First-principles data

| Crystal | Symmetry | Case | Method | Remark | Result | observed |
|---|---|---|---|---|---|---|
| La5Ru2Au2 | Cmce | - | r2SCAN | - | g(E_F) 0.52 per eV per atom | - |
| MgFeAlO4 | Imma | - | HSE06 | - | calculated E_g 4.2 eV | - |
| ordered AlAs0.5Sb0.5 | P-4m2 | +1.2% biaxial strain in the (001) plane | r2SCAN | - | energy difference ΔE with respect to the unstrained lattice 2.331 meV per atom; ⟨σ_∥⟩ (tension positive) 1.180 GPa | - |
| CaGeSe2 | Pmn2_1 | - | r²SCAN+rVV10 | without LO-TO splitting | highest optical phonon frequency at Γ 215 1/cm | - |
| ScZrMn3Co | Cm | - | r2SCAN | the magnetic order is undecided | magnetization M 0.4 μB/atom | - |
| ordered Ta0.5Nb2.5W2Al | I4mm | - | PET-OMat-S (machine-learned potential) | - | elastic constant C44 59.12 GPa; Hill-averaged Poisson ratio 0.344; aggregate compressional wave velocity V_P 4.920 km/s; polycrystalline shear wave velocity 2.396 km/s; Debye temperature Θ_D from the average sound velocity 310.8 K | - |
| ZnTe | P6_422 | Be substitutional on Zn (Be_Zn), 1 in 12 | evGW@r²SCAN | - | calculated max. energy gap near E_F 1.490 eV; calculated electronic gap between occupied and empty levels 1.490 eV | undoped ZnTe (phase not stated): band gap = 2.26 eV (300 K, direct; zincblende and wurtzite not distinguished) |
| Ba2NdTaO6 | Fm-3m | - | r2SCAN | - | atomic volume 16 Å³/atom | - |
| LiTaIrAl | F-43m | - | PBEsol | - | static k value 33 | - |
| F-43m AlAs(110) on Fd-3m Si(110) | - | - | HSE06 | - | valence band offset of AlAs with respect to Si -0.54 eV | - |
| CaMg3In2 | C2/m | - | r2SCAN | - | ε_1 at 633 nm -14; imaginary permittivity ε″ at 633 nm 29 | - |
| Nb3Rh3Pt2 | Pmmm | - | r2SCAN | - | niobium 4d density of states at the Fermi energy per eV per niobium atom 0.66; rhodium 4d density of states at the Fermi energy per eV per rhodium atom 0.52; platinum 5d density of states at the Fermi energy per eV per platinum atom 0.28 | - |